[r2SCAN+rVV10] ordered In0.5Al0.5Sb (space group No. 26): density ρ = 5.04 g/cc, decomposition energy (negative if stable) = 12 meV per atom, atomization energy per atom = 3.20 eV per atom
[DFT (PBEsol)] ZnHgGe2P3As (space group P1): density ρ = 5.553 g/cc, nearest-neighbor distance averaged over all atoms = 2.376 angstrom, cell length a = 5.607 angstrom, unit-cell parameter b = 5.635 angstrom, unit cell dimension c = 6.752 angstrom, average nearest-neighbor distance around Hg (CN = 4) = 2.535 angstrom
[r2SCAN meta-GGA] ordered In0.4Ga0.6N (space group No. 131): density ρ = 6.40 g/cc, decomposition energy (negative if stable) = 272 meV per atom, atomization energy per atom = 3.89 eV per atom
[HSEsol] Sr2Zn3Sn6 (space group Cmcm): density ρ = 6.52 g/cc, decomposition energy (negative if stable) = 4 meV per atom
[r2SCAN+rVV10] ordered Na0.75Li0.25S (space group No. 187): density ρ = 2.07 g/cc, decomposition energy (negative if stable) = 35 meV per atom, atomization energy per atom = 3.18 eV per atom
[r2SCAN+rVV10] CuAlI4 (space group No. 82): density ρ = 4.68 g/cc, decomposition energy (negative if stable) = -24 meV per atom, atomization energy per atom = 2.86 eV per atom
[r2SCAN+rVV10] amorphous Si0.49Y0.3Al0.21O1.313N0.288 (remark: a learned potential made the glass): density ρ = 3.57 g/cc
[r2SCAN+rVV10] amorphous 58.2SiO2·36ZnO·5.8P2O5 (remark: a learned potential made the glass): density ρ = 3.002 g/cc, modulus of elasticity = 56.890 GPa, average cation coordination number = 3.986, average bond length = 1.730 angstrom, formation energy relative to the pure elements = -2.535 eV per atom
[r2SCAN+rVV10] NbRuWTe6 (space group No. 4): density ρ = 7.82 g/cc, decomposition energy (negative if stable) = 56 meV per atom, atomization energy per atom = 4.40 eV per atom, total DOS at the Fermi energy = 0.14 per eV per atom
[r2SCAN+rVV10] amorphous As11Te28Se61 (remark: a learned potential made the glass): density ρ = 4.86 g/cc
[r2SCAN meta-GGA] SrCaO2 (space group I-42d): density ρ = 3.39 g/cc, decomposition energy (negative if stable) = 233 meV per atom, atomization energy per atom = 5.25 eV per atom
[a learned potential] amorphous 58SiO2·42MgO: density ρ = 2.528 g/cc, total atomic number density = 75.876 atoms/nm³, average cation coordination number = 4.299